Calculated properties

Calculations on SrLaAg2Sn2 (space group P-3m1) with DFT (PBEsol) yield a cell volume V of 159.1 Å³ and a number of atoms in the cell of 6.
Calculations on Tl2PbHgTe4 (space group C222) with r2SCAN+rVV10 yield a cell volume V (16 atoms) of 560.6 Å³.
With PET-OMat-S (machine-learned potential), we obtain for monoclinic IrRu7Ge2Si6 (space group Pm) a cell volume V of 224.4 Å³, a number of atoms in the cell of 16 and a volume per atom of 14.02 Å³.
Calculations on tetragonal RhIn3 (space group P4_2/mnm) with r2SCAN meta-GGA yield a cell volume V (Z = 4) of 356.1 Å³ and a volume per atom of 22.25 Å³.
Calculations on trigonal Cu2Al3 (space group P-3m1) with EAM (force field) yield a cell volume V of 68.62 Å³ and a number of formula units Z of 1.
Calculations on Rh3Zn2Bi (space group P-3m1) with r2SCAN-L yield a cell volume V (Z = 1) of 93.95 Å³ and a volume per atom of 15.66 Å³.
With r2SCAN+rVV10, we obtain for Rb3LiU3S8 (space group R-3m) a cell volume V (hexagonal axes, 45 atoms) of 1283 Å³ and a volume per atom of 28.52 Å³.
Calculations on trigonal AlAsSiS (space group P3m1) with r2SCAN+D4+SOC yield a cell volume V of 90.80 Å³ and a number of formula units Z of 1.
With r2SCAN meta-GGA, we obtain for tetragonal iron (space group I4/mmm) a cell volume V (2 atoms) of 22.73 Å³.
With CHGNet 0.3.0 (machine-learned potential), we obtain for Cu3Au-type PdAu3 a cell volume V of 69.51 Å³, a number of formula units Z of 1 and a volume per atom of 17.38 Å³.
With HSE06 hybrid DFT, we obtain for monoclinic In3GaN2Sb2 (space group C2/m) a cell volume V of 322.9 Å³ and a number of formula units Z of 2.
With r2SCAN+rVV10, we obtain for C16H15BrN2O2 (space group P21) a cell volume V of 676.8 Å³ and a number of formula units Z of 2.